Computed values

Within HSE06, the Ca–Si complex (Ca(Ga)–Si(Ga)) in β-gallium sesquioxide in C2/m is found to have an association energy ((Ca(Ga)–Si(Ga))[+] formed from Ca(Ga)[0] + Si(Ga)[+], positive means attraction) of 0.35 eV and an association energy ((Ca(Ga)–Si(Ga))[0] formed from Ca(Ga)[−] + Si(Ga)[+], positive means attraction) of 0.62 eV.

The Mg–Sc complex (Mg(Hf)–Sc(Hf)) in HfO2 (hafnium(IV) oxide) in Pca21 was studied in HSE06, where its association energy (Fermi level in the middle of the gap, positive means attraction) equals -0.28 eV and its association energy (Fermi level at the conduction band minimum, positive means attraction) equals -0.28 eV.